| Crystal | Symmetry | System | Functional | Remark | Highest optical phonon frequency at Γ [cm^-1] |
|---|---|---|---|---|---|
| ordered Mg₀.₇₅Hg₀.₂₅Se | Cmmm, #65 | - | DFT-PBEsol | without LO-TO splitting | 295 |
| SbB₄N₅ | I-4, #82 | - | DFT-PBEsol | without LO-TO splitting | 964 |
| AlPS4 | I222 | - | r2SCAN+D3(BJ) | without LO-TO splitting | 592 |
| In₆AgPt | P-6m2, #187 | - | PET-OMAD-S (machine-learned potential) | without LO-TO splitting | 152 |
| Nb₃Se₄ | P6₃/m, #176 | - | DFT-r2SCAN | without LO-TO splitting | 296 |
| HgBeS2 | I-42d | - | DFT-r2SCAN | without LO-TO splitting | 522 |
| GaIn₄AsSb₄ | R3m, #160 | at 6 GPa | DFT-r2SCAN | without LO-TO splitting | 237 |
| CuPS3 | P42/mnm | +2.4% uniaxial strain along [001] | r2SCAN+D4 | without LO-TO splitting | 570 |